Calculated properties

defect chalcopyrite zinc thiogallate was studied in r²SCAN, where its density equals 3.77 g/cm³, its energy above competing phases equals -30 meV/atom and its cohesive energy equals 3.58 eV/atom. Experimentally, ZnGa2S4 (I-4) has a density of 3.8 g/cm³ (defect chalcopyrite, structure uncertain).
Within r2SCAN+U+rVV10, BaMnCl$_6$ [C2/c] is found to have an effective density of valence states at 300 K of 7.5e+20 per cm³, a distance to the next valence band of its spin of 0.00 eV and a distance to the valence top of the other spin of 0.01 eV.
body-centered cubic tin was studied in HSE, where its calculated band gap equals 0.00 eV. Experimentally, Sn (α (gray tin)) has a band gap of 0.0 eV.
Within r2SCAN+rVV10 with HSE06 band edges, Cmce LaOS(201) on Pm-3m BaSnO3(100) is found to have a valence offset (film less substrate) of 2.57 eV and a conduction offset (film less substrate) of 2.50 eV.
Within r²SCAN, Rh2TaGa [Fm-3m] (remark: the magnetic order is undecided) is found to have a net moment of 0.14 μB per atom.
the RuNbO$_4$(100) surface [P-42$_1$m] (9.6 Å thin film) was studied in HSE (remark: doubtful), where its surface electron affinity equals 5.89 eV.
Within r²SCAN, Pt$_7$Ag$_4$ [C2/m] is found to have a net moment of 0.00 μB per atom.
CuMnSbS$_4$ [Imma] was studied in r²SCAN, where its field gradient Vzz (Cu) equals -0.43 ×10²¹ V/m², its field gradient's asymmetry (Cu) equals 0.92, its quadrupole coupling size (Cu) equals 2.29 MHz, its highest NQR line (Cu) equals 1.30 MHz, its field gradient Vzz (Mn) equals 0.50 ×10²¹ V/m² and its field gradient's asymmetry (Mn) equals 0.59.